First-principles data

Compound & Case & Functional & Remark & Energy of mixing from HfSn3S8 and HfSn3Te8 as such sheets [meV/atom] \\
\hline
HfSn3Te6S2 & 2D sheet & DFT-LDA & doubtful: it includes the strain energy of another functional's geometry & -2.230 \\